Calculated properties

CaMgTi4O10 (space group Amm2) by DFT-PBEsol -> volume per atom 13.8 Å³ per atom
Ni6SiSb (space group P4/mmm) by DFT (r2SCAN) -> volume per atom 11.5 Å³ per atom